Computed values

We ran hybrid DFT (HSE06) on RbLiCd₃O₄ (space group #8) and found that its volume is 15.6 Å³/atom.
We ran PBEsol, with HSE06's band energies on MgCdZn₂S₄ (space group #82) (carriers: electrons) and found that its electron mobility from full matrix elements, along the best axis is 340 cm²/(V s), its electron mobility in the basal plane, where the crystal is tetragonal, trigonal or hexagonal is 340 cm²/(V s), its electron mobility along c, where the crystal is tetragonal, trigonal or hexagonal is 330 cm²/(V s), its weighted electron mobility, the mobility times the density-of-states mass to the power 3/2 is 34 cm²/(V s), its momentum relaxation time of electrons is 43 fs and its size of the Seebeck coefficient with 10¹⁸ electrons per cm³, by that model is 250 μV/K.
We ran r2SCAN+rVV10 on La₈As₃Se₄ (space group #12) and found that its plasma frequency is 2.50 eV, its rms Fermi velocity is 4.00 ×10⁵ m/s, its resistivity times mean free path is 34.5 ×10⁻¹⁶ Ω m², its lowest plasma frequency is 2.40 eV, its highest plasma frequency is 2.61 eV and its resistivity times mean free path along best axis is 32.1 ×10⁻¹⁶ Ω m².
When monolayer CaFI stacked on monolayer GaSe is calculated with r2SCAN+rVV10, the binding energy is 10.4 meV/Å², the spacing is 3.73 Å and the interface dipole is -0.0515 eV.
When HfGeO₄ (space group #141) is calculated with DFT (r2SCAN), the magnetic moment is 0.00 μB/atom.
We ran r2SCAN+U on a (1 0 0) slab of monoclinic WO₂ (top layer O, then W, from the bulk band edges) and found that its surface electron affinity is 3.86 eV.
When ThCu₂Ge₂ (space group #139) is calculated with DFT (r2SCAN), the electrons per atom (filled shells, Th 6d) is 2.9, the band centre from the Fermi level (filled shells, Th 6d) is -3.36 eV, the electrons per atom (filled shells, Th 5f) is 0.6, the band centre from the Fermi level (filled shells, Th 5f) is -2.06 eV, the electrons per atom (filled shells, Cu 3d) is 9.7 and the band centre from the Fermi level (filled shells, Cu 3d) is -3.96 eV.
When D019 WIr₃ (space group #194) is calculated with DFT-PBEsol, the bulk modulus is 388 GPa.
When Sc₄AsTe₃ (space group #65) is calculated with DFT (r2SCAN), the highest phonon energy is 32 meV.
We ran DFT (r2SCAN) on Sr2PdPt3Si4 (space group P-4m2) and found that its elastic constant (C11) is 195 GPa, its elastic constant (C12) is 64.7 GPa, its elastic constant (C13) is 103 GPa, its elastic constant (C33) is 172 GPa, its elastic constant (C44) is 65.7 GPa and its elastic constant (C66) is 26.4 GPa.
When ScNiAl₂ (space group #63) is calculated with DFT (r2SCAN), the rms displacement at 298 K (Sc, a) is 0.080 Å, the rms displacement at 298 K (Sc, b) is 0.072 Å, the rms displacement at 298 K (Sc, c) is 0.081 Å, the rms displacement at 298 K (Ni, a) is 0.066 Å, the rms displacement at 298 K (Ni, b) is 0.077 Å and the rms displacement at 298 K (Ni, c) is 0.071 Å.
We ran DFT-PBEsol on GaAl₃P₂Sb₂ (space group #8) (+2% (001) biaxial strain) and found that its calculated smallest direct gap is 0.183 eV.
When C₁₄H₁₀BrNS (space group #2) is calculated with r2SCAN+rVV10, the hole mass (at 18° from [1−11]) is 1.6 m_e, the hole mass (at 18° from b) is 2.8 m_e and the hole mass (at 27° from [10−1]) is 11 m_e.
We ran HSE06 with r2SCAN's spin-orbit shift on monolayer MoTeS stacked on monolayer PdS₂ and found that its calculated lower sheet's gap is 2.21 eV and its calculated upper sheet's gap is 1.49 eV.
We ran PBEsol+D3 on B3 MgSe (+2.25% (111) biaxial strain) and found that its calculated smallest direct gap is 2.397 eV. In the lab, unstrained MgSe (zinc blende, F-43m) shows a band gap of 4.05 eV (300 K).
We ran r2SCAN+U+rVV10 on Cs₆ZnCoO₅ (space group #8) and found that its calculated least direct gap is 2.11 eV.